With MACE-MPA-0 (machine-learned potential), we obtain for Sc4Si3GeO14 in Pm, No. 6 a volume of the conventional unit cell (22 atoms) of 261.6 Å³. With r²SCAN, we obtain for YHf4N in C2/c, No. 15 a volume of the conventional unit cell (24 atoms) of 489.1 Å³. Calculations on In2SbAs in P-6m2, No. 187 with PBEsol yield a volume of the conventional unit cell of 301.2 Å³, a number of formula units Z of 3 and a volume per atom of 25.10 Å³. Calculations on zinc blende InP in F-43m, No. 216 with PBE+D3 yield a volume of the conventional unit cell (Z = 4) of 209.4 Å³. Calculations on Cr2Zr2TiO12 in C2/c with r²SCAN yield a volume of the conventional unit cell of 1231 Å³ and a number of atoms in the cell of 68. With PET-OMAD-S (machine-learned potential), we obtain for Cd4HgSTe4 in R3m, No. 160 a volume of the conventional unit cell (hexagonal axes) of 969.0 Å³ and a number of formula units Z of 3. Calculations on Co3Pt3Ni2 in R3m, No. 160 with PBE yield a volume of the conventional unit cell (hexagonal axes, Z = 3) of 313.8 Å³. Calculations on TiTaSiGe in Cm with PET-OMAD-S (machine-learned potential) yield a volume of the conventional unit cell (Z = 2) of 124.7 Å³. With MS-PBEl, we obtain for Mg3Y4Sn in R-3m a volume of the conventional unit cell (hexagonal axes, Z = 3) of 651.8 Å³. Calculations on Ga3Al2AsSb4 in R3m, No. 160 with LDA yield a volume of the conventional unit cell (hexagonal axes, 30 atoms) of 808.0 Å³. Calculations on SnGeC2 in Cm with PBEsol yield a volume of the conventional unit cell of 331.4 Å³ and a number of atoms in the cell of 24. With SOGGA, we obtain for YAuCuIn in Imm2, No. 44 a volume of the conventional unit cell of 150.6 Å³ and a number of formula units Z of 2. Calculations on Na2CdPb in Cmcm with r²SCAN yield a volume of the conventional unit cell (16 atoms) of 462.2 Å³. Calculations on V2Ru3Ge2 in R3m with PET-OMat-S (machine-learned potential) yield a volume of the conventional unit cell (hexagonal axes) of 309.3 Å³ and a number of formula units Z of 3. With r²SCAN, we obtain for Cr2Pd2AgAu3 in Fmmm, No. 69 a volume of the conventional unit cell of 517.3 Å³, a number of formula units Z of 4 and a volume per atom of 16.17 Å³. With r²SCAN, we obtain for K4Cu2Te2S in P-1 a volume of the conventional unit cell (Z = 2) of 579.4 Å³. With SevenNet-l3i5 (machine-learned potential), we obtain for BaCaSeS in P1, No. 1 a volume of the conventional unit cell of 359.4 Å³, a number of atoms in the cell of 12 and a volume per atom of 29.95 Å³. Calculations on Ga5P2AsSb2 in I-4m2, No. 119 with GAM yield a volume of the conventional unit cell of 511.1 Å³ and a number of atoms in the cell of 20. Calculations on BaTi2O5 in C2 with r²SCAN yield a volume of the conventional unit cell (48 atoms) of 612.5 Å³. Calculations on CaBPO5 in P3_221, No. 154 with PBEsol yield a volume of the conventional unit cell of 256.1 Å³ and a number of atoms in the cell of 24. With PET-OMat-S (machine-learned potential), we obtain for Na2Cu2MoO6 in C2, No. 5 a volume of the conventional unit cell (22 atoms) of 279.0 Å³. With HSE06, we obtain for SrCaGe in Pnma, No. 62 a volume of the conventional unit cell (Z = 4) of 370.8 Å³. Calculations on Zr2Co2Al in C2/m, No. 12 with r²SCAN yield a volume of the conventional unit cell (10 atoms) of 158.2 Å³. With rigid-ion Morse (force field), we obtain for Li2SiO3 in Cmc2_1, No. 36 a volume of the conventional unit cell of 240.4 Å³ and a number of formula units Z of 4. Calculations on Sc2GeMoO8 in I-4, No. 82 with HSE06 yield a volume of the conventional unit cell (Z = 2) of 252.0 Å³. Calculations on NiMo3 in P2/m, No. 10 with AM05 yield a volume of the conventional unit cell (Z = 1) of 56.85 Å³. Calculations on CdMgHg2STe3 in Pm, No. 6 with MACE-MPA-0 (machine-learned potential) yield a volume of the conventional unit cell (8 atoms) of 269.9 Å³. With r²SCAN, we obtain for zircon ScVO4 a volume of the conventional unit cell of 281.0 Å³, a number of atoms in the cell of 24 and a volume per atom of 11.71 Å³. Calculations on CsIr2SiAs in I4mm, No. 107 with r²SCAN yield a volume of the conventional unit cell (10 atoms) of 242.8 Å³. With PBEsol, we obtain for RhPt2Zn in Cmmm, No. 65 a volume of the conventional unit cell of 113.1 Å³ and a number of atoms in the cell of 8. With SevenNet-l3i5 (machine-learned potential), we obtain for ZnO in I4cm, No. 108 a volume of the conventional unit cell (16 atoms) of 222.9 Å³ and a volume per atom of 13.93 Å³. Calculations on Nb2MoRu in P4/mmm, No. 123 with r²SCAN yield a volume of the conventional unit cell (4 atoms) of 64.76 Å³.